First-principles data

With r²SCAN, we obtain for Cu₂ZnSnS₃Se in Cc (biaxially strained by +3% in the (001) plane) a lattice parameter a of 11.26 angstrom, a cell length b of 8.046 angstrom, a c-axis lattice parameter of 7.584 angstrom, a calculated density of 4.703 g/cm³, a mean nearest-neighbor separation of 2.347 angstrom and a d_min(Se–first shell) of 2.458 angstrom.
Calculations on Pd4NiPt4 in I4/mmm with HSE (remark: doubtful) yield an E_f of -0.15 eV per atom.